Simulation summary

| compound | symmetry | functional | result |
|---|---|---|---|
| In$_{8}$As$_{5}$Sb$_{3}$ | No. 6 | DFT-PBE | cell volume 514.5 Å³; number of formula units Z 1; volume per atom 32.15 Å³ |
| NpCe$_{3}$Ca$_{4}$N$_{8}$ | No. 166 | DFT (r2SCAN) | cell volume (hexagonal axes) 748.8 Å³; number of formula units Z 3 |
| Mo$_{4}$Ti | No. 166 | DFT (r2SCAN) | cell volume (hexagonal axes, Z = 3) 234.1 Å³ |
| Mo$_{2}$S$_{3}$Se | No. 156 | optB88-vdW | cell volume 115.2 Å³; number of formula units Z 1 |
| Gd$_{3}$Ca$_{4}$I$_{17}$ | No. 8 | DFT (r2SCAN) | cell volume 2277 Å³; number of atoms in the cell 48; volume per atom 47.44 Å³ |
| Pb$_{2}$HfBaO$_{6}$ | No. 99 | DFT-PBEsol | cell volume (Z = 1) 149.5 Å³ |
| ordered Cs$_{1.5}$K$_{0.5}$Se | No. 115 | vdW-DF | cell volume 286.6 Å³; number of atoms in the cell 6 |
| MgV2O6 | C2/m | SevenNet-0 (machine-learned potential) | cell volume 251.7 Å³; number of atoms in the cell 18 |
| AlCdAgTe$_{3}$ | No. 9 | r2SCAN+rVV10 | cell volume 760.1 Å³; number of atoms in the cell 24 |
| BaGe$_{2}$O$_{4}$ | No. 143 | DFT (r2SCAN) | cell volume (21 atoms) 357.2 Å³ |
| Al$_{2}$Se$_{3}$S$_{2}$ | No. 8 | DFT (LDA) | cell volume (Z = 2) 304.1 Å³; volume per atom 21.72 Å³ |
| CaBeB2O5 | C2 | DFT (r2SCAN) | cell volume 175.7 Å³; number of atoms in the cell 18; volume per atom 9.760 Å³ |
| Hg$_{4}$Mg$_{2}$SeS$_{5}$ | No. 8 | PET-OMat-S (machine-learned potential) | cell volume 628.4 Å³; number of atoms in the cell 24 |
| cubic calcium silicofluoride (CaSiF6) | Fm-3m | DFT (r2SCAN) | cell volume 487.0 Å³; number of formula units Z 4; volume per atom 15.22 Å³ |
| SiGeO4 | C2221 | SevenNet-0 (machine-learned potential) | cell volume 368.6 Å³; number of formula units Z 4; volume per atom 15.36 Å³ |
| delta′-NbN | No. 194 | DFT (r2SCAN) | cell volume 43.62 Å³; number of formula units Z 2 |